Computed values

compound, symmetry, functional, Ni 3d contribution to N(EF) in states per eV per Ni atom, Ga 4s contribution to N(EF) in states per eV per Ga atom, Ga 4p contribution to N(EF) in states per eV per Ga atom, S 3p contribution to N(EF) in states per eV per S atom
Ga2Ni3S2, "R-3m, rhombohedral", DFT (r2SCAN), 0.67, 0.14, 0.14, 0.32